Simulation summary

[r2SCAN+rVV10] perovskite dysprosium orthogallate (remark: 4f moments left out): net magnetic moment = 0.00 μB per formula unit
[r2SCAN] Ni2KSi2F (I4/mmm): total spin moment = 0.00 μB/formula unit
[PBEsol] RhCe2Ge (P2_1/m) (remark: another spin order may be lower): magnetic moment = 0.58 μB/formula unit
[HSE06] NpOSe (P4/nmm) (remark: doubtful: the cells may be in different spin or electronic states, so their differences needn't come from the stated change): total magnetic moment per formula unit = 3.01 μB
[r2SCAN+rVV10] Ti2NCl2 (P-3m1): total magnetic moment = 0.00 μB/formula unit
[r2SCAN+rVV10] KI (Cmcm): net moment = 0.00 μB/formula unit
[r2SCAN+rVV10] AgAsSe3F6 (C2/m): magnetic moment = 0.00 μB/formula unit
[N12-SX] ilmenite nickel titanium oxide (R-3) (remark: other calculations of this phase find no net moment): magnetic moment = 2.0 μB per formula unit
[r2SCAN+rVV10] GaY2P3 (Imm2) (remark: the magnetic order is undecided): total spin moment = 0.07 μB per formula unit
[r2SCAN+D4] TaTeSe (P6_3mc) (remark: the magnetic order is undecided): total magnetic moment per formula unit = 0.8 μB
[r2SCAN+U] RbCrF4 (C2/c): total spin moment = 0.00 μB per formula unit
[r2SCAN] Nb3TaLi4O12 (R3): net moment per formula unit = 0.00 μB